Compound; Symmetry; Method; Wavelength (dip in reflectance) [nm]; Reflectance (dip in reflectance) [%]
TiZrC; C2/m; DFT-r2SCAN; 420; 37
La2H5; I41/amd; DFT-r2SCAN; 580; 14
AlGaBa; P4/nmm; DFT-r2SCAN; 480; 52
Al5ZnPd6; Immm; DFT-r2SCAN; 450; 16
Zn8Au6Mg; R-3; DFT-r2SCAN; 500; 58
MgCoZn2; I4/mmm; DFT-r2SCAN; 670; 53
AgCuNi2N; P4/mmm; DFT-r2SCAN; 410; 33
Co4Fe; I4/m; DFT-r2SCAN; 570; 46
InLa3B; Pm-3m; DFT-r2SCAN; 520; 49
Ba4Si23; Pm-3n; DFT-r2SCAN; 630; 27
BiAu4Y; F-43m; DFT-r2SCAN; 460; 53
PdCu4Zn4; I4/mmm; DFT-r2SCAN; 480; 45
CuRhSc2; Pmma; DFT-r2SCAN; 410; 29
PtMo2Hf3; P-3m1; DFT-r2SCAN; 390; 47
NbMgB4; P6/mmm; DFT-r2SCAN; 410; 40
Sn2PdMg6; P-62m; DFT-r2SCAN; 470; 64
Sn2PtSr; Cmcm; DFT-r2SCAN; 620; 42
carbon (C); Fmmm; r2SCAN+rVV10; 450; 23
Al3MnCa3Si2; P-62m; DFT-r2SCAN; 660; 47
V4GeC2S; P-6m2; DFT-r2SCAN; 410; 39
Ag2NiMg4; R-3m; DFT-r2SCAN; 560; 64
TaAl7; Fm-3m; DFT-r2SCAN; 420; 60
GaZnMg3; C2/m; DFT-r2SCAN; 680; 71
GaRhSc; P-62m; DFT-r2SCAN; 610; 41
Sr2RhIrN2; Pmmm; DFT-r2SCAN; 480; 37
Hf2ZrPtAu2Al3; Amm2; DFT-r2SCAN; 480; 47
Mo8V3; C2/m; DFT-r2SCAN; 400; 54
Sc3RhPtGa3Ge; P-6; DFT-r2SCAN; 420; 45
DyAuIn; P-62m; DFT-r2SCAN; 490; 45
Zr2Hf; P-62m; DFT-r2SCAN; 720; 58
BaRuGaP; P4/nmm; DFT-r2SCAN; 440; 34
Sn2Pd4LaBa; P-6m2; DFT-r2SCAN; 600; 36